In2SiGeO6 (space group P31m)
functional: PBE0-1/3
unit-cell volume: 139.0 Å³
number of formula units Z: 1
volume per atom: 13.90 Å³

NaCu3S2 (space group P-3m1)
functional: PET-OMAD-S (machine-learned potential)
volume of the unit cell: 120.6 Å³
number of formula units Z: 1

Cd2Ga2O5 (space group R3m)
functional: DFT (PBEsol)
volume of the conventional unit cell (hexagonal axes): 337.9 Å³
number of atoms in the cell: 27

Ag2CdPbO4 (space group P2/m)
functional: DFT (PBEsol)
remark: doubtful: it relaxed to a cell whose proportions differ from the given one's by over 8%
unit cell volume (8 atoms): 111.1 Å³

Ca4Ag4Te4ICl3 (space group Cm)
functional: SevenNet-l3i5+D3(BJ) (machine-learned potential)
volume of the conventional unit cell: 883.3 Å³
number of formula units Z: 2

Ta2TiCo9 (space group P-3m1)
functional: PET-MAD-S 1.6 (machine-learned potential)
unit cell volume (12 atoms): 137.8 Å³

Co4GeSi (space group P-6m2)
functional: DFT (PBE)
unit cell volume (6 atoms): 66.75 Å³
volume per atom: 11.12 Å³

Sc3AsS2 (space group C2/m)
functional: hybrid DFT (HSE06)
unit cell volume (Z = 2): 221.0 Å³

rutile SnO2
functional: PBEsol+D3(BJ)
conventional cell volume: 74.39 Å³
number of atoms in the cell: 6
volume per atom: 12.40 Å³

RbNaReH9 (space group Pnma)
functional: DFT (r2SCAN)
cell volume V (48 atoms): 528.0 Å³

La4Ir9Si2 (space group P-3m1)
functional: r2SCAN+rVV10
cell volume (30 atoms): 540.3 Å³
volume per atom: 18.01 Å³

CuTaO3 (space group R-3c)
functional: SevenNet-l3i5+D3(BJ) (machine-learned potential)
unit cell volume (hexagonal axes): 332.9 Å³
number of atoms in the cell: 30